GFN1-xTB (tight binding) predicts that CuAu-I Ga0.5Al0.5As (under uniaxial strain of +1.6% in the [001] direction) has a cell volume per atom of 22.9 Å3/atom. DFT (LDA) gives chalcopyrite Ga0.5Al0.5N a calculated smallest valence-to-conduction band gap at the same k-point of 2.943 eV. DFT-r2SCAN predicts that PtGeTe (P213) has a ΔEf of -0.48 eV per atom. DFT-r2SCAN gives monoclinic ordered Na1.75Li0.25O (Pm) a cell volume per atom of 12.1 Å3/atom.